Simulation summary

When ZrAuAg2 (space group I-4m2) is calculated with r2SCAN+SOC, the unit cell volume (8 atoms) is 146.1 Å³ and the volume per atom is 18.26 Å³.

We ran MACE-MPA-0 (machine-learned potential) on B5Al3PSb7 (space group Pmm2) and found that its unit-cell volume (16 atoms) is 338.2 Å³.

We ran r2SCAN on cubic spinel cadmium indate and found that its volume of the conventional unit cell is 785.2 Å³, its number of formula units Z is 8 and its volume per atom is 14.02 Å³.

When Ag2PbSe2Te (space group Cmc21) is calculated with PET-OMat-S (machine-learned potential), the cell volume (24 atoms) is 756.8 Å³ and the volume per atom is 31.53 Å³.

When Cr8MgGa (space group P-1) is calculated with HSE06, the unit cell volume (Z = 1) is 119.3 Å³.

When AgCrF3 (space group C2/c) is calculated with r2SCAN+U, the conventional cell volume (Z = 4) is 264.8 Å³ and the volume per atom is 13.24 Å³.

We ran r2SCAN+rVV10 on NbNi5 (space group Cmmm) and found that its cell volume V (12 atoms) is 136.8 Å³.

When Sr2Cu2Ag (space group Immm) is calculated with r2SCAN, the unit cell volume is 241.0 Å³, the number of formula units Z is 2 and the volume per atom is 24.10 Å³.

We ran HSE12s on V2Ru (space group I4/mmm) and found that its cell volume V is 77.17 Å³ and its number of formula units Z is 2.

We ran r2SCAN on Si7C (space group Pmm2) and found that its volume of the conventional unit cell is 138.3 Å³ and its number of formula units Z is 1.

When Ca3HfMn2O9 (space group P-3m1) is calculated with r2SCAN, the unit cell volume is 170.0 Å³ and the number of atoms in the cell is 15.

We ran PBEsol on Ba3SrZn4In4 (space group Pm) and found that its cell volume is 328.3 Å³ and its number of formula units Z is 1.

We ran GFN1-xTB (tight binding) on ordered Sn0.25Ge0.25Si0.5C (space group I-4) and found that its volume of the unit cell is 190.7 Å³ and its number of atoms in the cell is 16.

When Pb3HfTi2O9 (space group P4mm) is calculated with PBEsol, the unit cell volume (Z = 1) is 195.4 Å³ and the volume per atom is 13.03 Å³.

We ran PBEsol on YInGaN3 (space group Imm2) and found that its unit-cell volume is 146.4 Å³ and its number of atoms in the cell is 12.

We ran SCAN on KAg2PS4 (space group I-42m) and found that its volume of the conventional unit cell is 358.6 Å³ and its number of formula units Z is 2.

We ran r2SCAN on SrCuGaN (space group P4/nmm) and found that its unit cell volume (8 atoms) is 137.2 Å³ and its volume per atom is 17.15 Å³.

When ZrAu2Ga (space group Fm-3m) is calculated with rev-vdW-DF2, the cell volume (Z = 4) is 291.3 Å³ and the volume per atom is 18.21 Å³.

When Sr2BiNbO6 (space group I4/m) is calculated with PBEsol, the unit cell volume is 292.2 Å³ and the number of formula units Z is 2.

We ran r2SCAN on ZrRhCu2 (space group Pmmn) and found that its volume of the unit cell (Z = 2) is 116.1 Å³.

When Hf8Zn (space group I4/mmm) is calculated with PET-MAD-S 1.6 (machine-learned potential), the volume of the unit cell (Z = 2) is 382.4 Å³.

We ran PBEsol on Al4PAs3 (space group P-4m2) and found that its unit cell volume is 178.2 Å³ and its number of formula units Z is 1.

When CaMg5Se6 (space group P31m) is calculated with HSE06, the unit-cell volume (Z = 1) is 331.1 Å³.

When Ni3CuN (space group Pm-3m) is calculated with PBEsol, the unit cell volume (5 atoms) is 50.00 Å³.

When TiTa7 (space group I4/mmm) is calculated with r2SCAN, the unit cell volume (16 atoms) is 287.4 Å³ and the volume per atom is 17.96 Å³.

We ran r2SCAN+rVV10 on Bi2GeI2 (space group R-3m) and found that its cell volume V (hexagonal axes) is 553.8 Å³ and its number of formula units Z is 3.

When B32 sodium thallide is calculated with r2SCAN, the unit cell volume is 420.0 Å³, the number of atoms in the cell is 16 and the volume per atom is 26.25 Å³.

We ran PBEsol on CaAgF3 (space group R3c) and found that its conventional cell volume (hexagonal axes) is 461.1 Å³ and its number of atoms in the cell is 30.

When MnV5O12 (space group C2) is calculated with r2SCAN+U, the volume of the conventional unit cell is 492.8 Å³ and the number of formula units Z is 2.

When Ge2SiC (space group P-6m2) is calculated with GFN1-xTB (tight binding) (remark: doubtful: it relaxed to a cell whose proportions differ from the given one's by over 8%), the volume of the unit cell (4 atoms) is 105.6 Å³.

When ScCu2InO4 (space group C2/m) is calculated with LDA, the unit cell volume (Z = 2) is 206.0 Å³.

We ran PBEsol on NaInTe2 (space group I4/mcm) and found that its unit cell volume is 478.3 Å³ and its number of atoms in the cell is 16.